Within DFT-r2SCAN, ZrCoIn5 (P4/mmm) is found to have a wavelength (dip in reflectance) of 660 nm and a reflectance (dip in reflectance) of 50 %.

Ca4AgAu5 (P4/mmm) was studied in DFT-r2SCAN, where its formation energy equals -0.69 eV/atom.

RbNiCoCl6 (P312) was studied in DFT-HSE06, where its calculated least direct gap equals 3.31 eV.

Mg2VGa3 (Cmcm) was studied in DFT-r2SCAN, where its states at the Fermi level equals 0.38 per eV per atom.

Within DFT-r2SCAN, Na3Cr2USe6 (C2/m) is found to have a magnetisation of 0.38 T and a spin polarisation at Fermi level of 100 %.

Within r²SCAN+rVV10, RbAg2SbSe4 (I-42m) is found to have an electrons per atom (filled shells, Rb 4p) of 6.0, a band centre from the valence band top (filled shells, Rb 4p) of -10.88 eV, an electrons per atom (filled shells, Ag 4d) of 9.9, a band centre from the valence band top (filled shells, Ag 4d) of -3.80 eV, an electrons per atom (filled shells, Sb 5s) of 1.5 and a band centre from the valence band top (filled shells, Sb 5s) of -11.12 eV.

olivine-type CaYGaO4 (Pnma) was studied in DFT-r2SCAN, where its field gradient Vzz (Ca) equals 3.82 ×10²¹ V/m², its field gradient's asymmetry (Ca) equals 0.20, its quadrupole coupling size (Ca) equals 3.77 MHz, its highest NQR line (Ca) equals 0.805 MHz, its field gradient Vzz (Y) equals 6.69 ×10²¹ V/m² and its field gradient's asymmetry (Y) equals 0.56.

Within DFT-PBEsol, Fe4Ge (I4/m) is found to have a resistivity at 300 K (a) of 17 μΩ cm and a resistivity at 300 K (c) of 19 μΩ cm.

Ag3AsSe3 (R3c) was studied in DFT-r2SCAN, where its mean electron effective mass equals 0.44 m_e.

MgSnGeO5 (C2/c) was studied in DFT-r2SCAN, where its hole mass (at 6° from [101]) equals 1.7 m_e, its hole mass (along b) equals 4.2 m_e and its hole mass (along [10−1]) equals 5.6 m_e.

Within r²SCAN+rVV10, LaGa2Bi (P4/mmm) is found to have a quadrupole coupling size (Ga) of 28.4 MHz, a highest NQR line (Ga) of 16.1 MHz, a field gradient Vzz (Bi) of 43.2 ×10²¹ V/m², a field gradient's asymmetry (Bi) of 0.00, a quadrupole coupling size (Bi) of 440 MHz and a highest NQR line (Bi) of 73.4 MHz.

Within r²SCAN+U, Sr2CoReO6 (R-3) is found to have an interband ε2 (0.5 eV) of 12, an interband ε2 (0.75 eV) of 3.4, an interband ε2 (1 eV) of 0.25, an interband ε2 (1.25 eV) of 0.00, an interband ε2 (1.5 eV) of 0.00 and an interband ε2 (2 eV) of 2.8.

Within DFT-HSE06, a substitutional Tl impurity (Ge or Si site) at the Si0.75Ge0.25-on-Si(001) interface (1.69 x 10^14 cm^-2) (remark: the alloy is an ordered stand-in) is found to have an energy relative to the main interface site (in place of Si, in the interior of Si) of 0.18 eV, an energy relative to the main interface site (in place of Si, in the first atomic layer of Si0.75Ge0.25) of 0.05 eV, an energy relative to the main interface site (in place of Si, in the second atomic layer of Si0.75Ge0.25) of 0.00 eV and an energy relative to the main interface site (in place of Si, in the interior of Si0.75Ge0.25) of -0.04 eV.

Within DFT-r2SCAN, cubic lithium zinc antimonide is found to have a bulk modulus of 47 GPa.

RhIr3ZnB3 (Pmmm) was studied in DFT-r2SCAN, where its colour CIELAB (L*) equals 72, its colour CIELAB (a*) equals 2, its colour CIELAB (b*) equals -1 and its colour CIELAB (C*) equals 2.

Sc2Ru5B4 (Pbam) was studied in DFT-r2SCAN, where its states at the Fermi level per eV per atom of its element (Sc 3d) equals 0.17, its states at the Fermi level per eV per atom of its element (Ru 4d) equals 0.36 and its states at the Fermi level per eV per atom of its element (B 2p) equals 0.066.

Y2Zn2Si3 (Cmcm) was studied in DFT-r2SCAN, where its field gradient Vzz (Zn) equals 2.36 ×10²¹ V/m², its field gradient's asymmetry (Zn) equals 0.38, its quadrupole coupling size (Zn) equals 6.96 MHz and its highest NQR line (Zn) equals 2.03 MHz.

Within DFT-r2SCAN, ZnAlON (Pca21) is found to have a highest polar longitudinal frequency of 847 cm-1.

Within an index that was given by hand, Mo6FeNi3N2 (P21) (gap: HSE06) (remark: with an index that was given by hand) is found to have a mask's difference in best focus between two pitches of 5.4 nm, a thickness for an optical density of 3 at 193 nm of 48 nm, a contrast of the mask's dense lines of 96.2 %, a film's refractive index n at 193 nm of 2.20 and a film's extinction coefficient k at 193 nm of 2.18.

Within DFT-HSE06, the scandium-vacancy pair (Sc_Ga–V_N) in wurtzite gallium nitride (P63mc) is found to have a net spin moment (charge +3) of 0 μB, a net spin moment (charge +2) of 1 μB, a net spin moment (charge +1) of 0 μB and a net spin moment (charge 0) of 1 μB.

Within DD-r²SCANH, BiGaO2S (P4mm) is found to have a calculated band gap of 2.79 eV.

Within r²SCAN+rVV10, trigonal GeO2(10-11) on top of t-HfO2(100) is found to have a shortest distance across of 1.75 Å and an interface dipole of 1.24 eV.

Te5Se3O16 (Pm) was studied in r²SCAN+D3(BJ) (remark: doubtful: the cell and its end members may not have kept one structure), where its energy of mixing from SeO2 and TeO2 in the P42/mbc structure equals -5.945 meV/atom.

Within r²SCAN+rVV10, Ni7IrTa4Te8 (Cm) is found to have a net magnetic moment of 0.00 μB/atom.

Na2LiPSe4 (I-4) was studied in DFT-HSE06, where its onset of strong absorption (10 per μm) equals 4.109 eV, its reflectance at 589 nm equals 14.97 %, its refractive index at 589 nm equals 2.262, its extinction coefficient at 589 nm equals 0.000, its refractive index at 193 nm equals 2.079 and its extinction coefficient at 193 nm equals 1.391.

Within DFT-r2SCAN, MnNiP4 (P2/m) is found to have a states at the Fermi level of 0.10 per eV per atom.

Within DFT-r2SCAN, Ca2LaGeS4Cl3 (Cmc21) is found to have a distance to the next valence band of 0.03 eV.

Fr2Rb3IO6 (C2/m) was studied in DFT-HSE06, where its calculated band gap equals 3.08 eV.

Within DFT-PBEsol, CoMn7B4 (Amm2) (remark: doubtful) is found to have a volume of 8.5 Å³/atom.

Within PBEsol+DMFT at 600 K with a fixed double counting, Ni2Pd16B3 (C2/m) (double counting: fixed, bands: pbesol, kelvin: 600) is found to have a magnetic ions' share of the states at the poorer edge of the gap by DMFT, taken as 0 if there is no gap or a wide band sets it of 0.00 %.

amorphous Si-La-O (cation ratio Si:La = 95:5) was studied in r²SCAN+rVV10 (remark: a learned potential made the glass; the cells have voids), where its electronic dielectric constant equals 2.20 and its static dielectric constant equals 4.28.

Within MACE-MPA-0 (machine-learned potential), LaYCu2O2Te2 (P4mm) is found to have a bulk modulus of 73 GPa.